Calculated properties

Formula & Symmetry & Functional & Result \\
\hline
CsFeTiF6 & Imma & PBE+U & unit cell volume 621.0 Å³; number of atoms in the cell 36 \\
Fr2AgPuBr6 & Fm-3m & r2SCAN+U & conventional cell volume (Z = 4) 1499 Å³; volume per atom 37.47 Å³ \\
LiCuCoO2 & Pnma & PBE+U & unit cell volume (Z = 4) 209.2 Å³; volume per atom 10.46 Å³ \\
BaNi3Mn4O12 & R-3 & PBE+U & unit cell volume (hexagonal axes, Z = 3) 634.8 Å³ \\
Ga2Al4As3Bi3 & P3m1 & DFT-LDA & unit cell volume 318.0 Å³; number of atoms in the cell 12 \\
gamma′-Fe4N & Pm-3m & MS2 & unit cell volume (5 atoms) 54.10 Å³ \\
FePtPdNi & Pmm2 & EAM (force field) & unit-cell volume 154.2 Å³; number of formula units Z 3 \\
Co3Sn2S2 & R-3m & LAK & cell volume V (hexagonal axes) 365.6 Å³; number of formula units Z 3 \\
Cd5S4Te & I-4m2 & r2SCAN+rVV10 & cell volume V 535.1 Å³; number of atoms in the cell 20 \\
Ca2Ni3O8 & C2/m & r2SCAN meta-GGA & unit cell volume 287.0 Å³; number of formula units Z 2 \\
Bi5SbAs3Se3 & Cm & r2SCAN meta-GGA & unit cell volume 657.6 Å³; number of atoms in the cell 24 \\
W2Co6Al3Cu & I4mm & DFT (PBEsol) & unit cell volume 279.3 Å³; number of formula units Z 2; volume per atom 11.64 Å³ \\
MnFeSn & P4/nmm & r2SCAN meta-GGA & conventional cell volume (6 atoms) 104.0 Å³; volume per atom 17.34 Å³ \\
ordered ZnSe0.75Te0.25 & Pmm2 & DFT (PBEsol) & volume of the unit cell (8 atoms) 189.8 Å³ \\
LaTcN3 & Pm-3m & r2SCAN+rVV10 & cell volume (5 atoms) 60.50 Å³ \\
Ba3Sc2Bi4 & C2/m & r2SCAN meta-GGA & unit-cell volume 714.7 Å³; number of formula units Z 2 \\